Computed values

HSE06 predicts that Zn4In5RhV2O18 (C2/m) has a computed direct gap E_g^dir of 2.87 eV, a D_calc of 6.36 g cm⁻³ and an energy relative to competing phases of 35 meV/atom.